Simulation summary

ilmenite-type CuVO3 (#148); r2SCAN+SOC (remark: The undoped crystal's own electrons and holes change the coefficient by 10 μV/K or more up to 10¹⁹ per cm³ at 600 K and up to 10²⁰ at 900 K, and the second set's often at heavier doping and lower temperature too. Those values, of which some even have their sign reversed, hang on the gap, and on giving electrons and holes the same relaxation time. r2SCAN usually makes a gap too narrow. HSE06 gives these bands a gap of 1.43 eV); σ/τ (undoped, 600 K): 0.036 ×10¹⁸ per Ω m s; σ/τ (undoped, 900 K): 0.48 ×10¹⁸ per Ω m s
cubic double perovskite Sr2GaSbO6; r²SCAN (remark: has imaginary modes); softest phonon mode frequency (negative if unstable): -121 cm^-1; maximum phonon wavenumber: 816 cm^-1
trigonal Ba3Te2S (#164); r2SCAN+rVV10; shear modulus μ: 20.6 GPa; elastic modulus: 52.0 GPa; ν: 0.26; calculated density: 4.92 g/cm3; inverse volume compressibility: 36.2 GPa; universal anisotropy index A^U: 1.3
NiRhF6 (Fm-3m); r2SCAN+U; distance to the convex hull: 74 meV atom⁻¹; calculated density: 3.88 g/cm3
hexagonal KCdP (#194); r²SCAN; lowest optical-branch frequency at the BZ center (negative for an imaginary mode): 50.11 cm^-1
monoclinic Cd3O2S (#9); r²SCAN; electric field gradient Vzz at S: -1.94 ×10²¹ V/m²; EFG asymmetry parameter η at the S site: 0.22; magnitude of CQ(S): 3.26 MHz; highest S NQR frequency: 1.64 MHz
orthorhombic Zr4TiTaN6 (#38); GGA-PBEsol; formation energy per atom: -1.78 eV/atom
wurtzite-stannite Cu2MgSiSe4; r²SCAN; stiffness matrix element C44: 22.0 GPa; stiffness matrix element C55: 22.4 GPa; stiffness matrix element C66: 24.1 GPa
triclinic KRu11O44(BrO3) (#1); optB86b-vdW; magnetization M: 0.00 μB/atom
triclinic AgNi(SO4)F (#2); r2SCAN+U; magnetization M: 0.00 μB/atom
tetragonal Zr2Pd2CuAgIn2 (#115); r²SCAN; real part of the dielectric function at 633 nm: 0.20; ε2 at 633 nm: 13
tetragonal TaNb14Ru (#123); r²SCAN; imaginary part of the interband dielectric function at 3 eV: 18; imaginary part of the interband dielectric function at 5 eV: 19
orthorhombic FeGe2O4 (#74); r2SCAN+U; electron effective mass me* along the b direction: 0.75 m0; a-axis electron effective mass: 1.3 m0; electron effective mass along c: 1.7 m0
monoclinic Ba2Hf3O8 (#12), K_Ba, in the growth that favours it most; r2SCAN with HSE06 band edges; formation energy ΔEf with the Fermi level at the center of the bandgap: -0.65 eV
triclinic Ag2AlAsS4 (#1), +1.6% biaxial strain in the (001) plane; HISS (remark: doubtful: the cells may differ in a second way, such as a distortion that only some of them made, so their differences needn't come from the stated change); calculated smallest direct gap: 3.354 eV; strain energy: -1.313 meV atom⁻¹; average in-plane stress (tensile positive): -0.103 GPa
tetragonal BiCuOTe (#129), neutral v_Te, Te-rich; r²SCAN; formation enthalpy: 1.99 eV
tetragonal ordered Hf0.8Ti0.2Ru (#123); r²SCAN; Hf 5d PDOS per atom integrated over occupied states: 2.9; EF-referenced center of mass of the occupied Hf 5d partial DOS: -3.13 eV; Ti 3d PDOS per atom integrated over occupied states: 2.7; EF-referenced center of mass of the occupied Ti 3d partial DOS: -2.67 eV; Ru 4d PDOS per atom integrated over occupied states: 7.4; EF-referenced center of mass of the occupied Ru 4d partial DOS: -2.93 eV
rhombohedral ordered KI0.5Cl0.5 (#166); r2SCAN+rVV10; ⟨V_Bader⟩(K): 22.2 Å3; ⟨V_Bader⟩(I): 58.6 Å3; ⟨V_Bader⟩(Cl): 41.4 Å3
hexagonal Au2InGa2(0001) slab (#194), top layer Ga, then Au; r²SCAN; surface energy per unit area: 0.80 J/m²
Ti2V3Ru (P63/mmc); r²SCAN (remark: metallic, and in good metals electrons carry most of the heat); B/G: 2.52; longitudinal elastic wave velocity (vl): 6.63 km s⁻¹; sound velocity vT (shear mode): 3.38 km s⁻¹; Debye velocity: 3.78 km s⁻¹; θ_Debye: 459 K; minimum phonon thermal conductivity: 1.2 W/m-K
rhombohedral RhBO3 (#167), Pt_Rh, 1 in 8; r²SCAN; unit-cell edge length a: 4.670 Å; c: 14.53 Å; average nearest-neighbor distance at the 6-coordinate dopant site: 2.080 Å; relative change in volume per atom: 1.274 %
tetragonal ScCo2RhC (#123); r²SCAN; real part of the dielectric function at 633 nm: 7.7; ε2 at 633 nm: 21
tetragonal Ca5Sb3F (#140), at 600 K; r2SCAN+rVV10; cutoff frequency for 50% of the phonon heat transport: 42 cm^-1; cutoff frequency for 90% of the phonon heat transport: 157 cm^-1
glassy niobium tantalum zirconium oxide (Nb0.49Ta0.31Zr0.2O2.4); r2SCAN with HSE06's shift (remark: a learned potential made the glass); calculated Eg (Tauc): 4.270 eV; refractive index n at λ = 633 nm: 2.122